Simulation summary

Pb4GeSn3 [P-43m, no. 215]; r2SCAN; formation energy per atom: 0.16 eV atom⁻¹